DFT-r2SCAN run on LuGa₃O₆ (lutetium gallium oxide) [P2₁/c] finished: unit cell volume (Z = 4) = 466.4 Å³
SevenNet-0 (machine-learned potential) run on Zr₄AsS₅ [C2/m] finished: volume of the conventional unit cell = 440.5 Å³, number of formula units Z = 2, volume per atom = 22.03 Å³